DFT results

We ran HSE06, on the structure from r²SCAN+U, of the electrons alone, at long wavelengths on double perovskite Ba2NiMoO6 in Fm-3m and found that its optical anisotropy Δn is 0.000 and its optical index n is 2.207.
We ran HSE06, of the electrons alone, at long wavelengths on lanthanum diarsenide in P2_1/c and found that its optical anisotropy Δn is 0.305 and its optical index n is 3.890.
When Y3AlO6 in Cmc21 is calculated with HSE06, of the electrons alone, at long wavelengths, the optical anisotropy Δn is 0.019 and the optical index n is 1.876.